Computed values

formula; space group; functional; result
ZrAgAl; I4mm, No. 107; DFT-LDA; "volume of the conventional unit cell 103.3 Å³; number of formula units Z 2; volume per atom 17.22 Å³"
Li3TaO4 (trilithium tantalate); I-43m, No. 217; HSE06 hybrid DFT; volume of the conventional unit cell (Z = 8) 594.6 Å³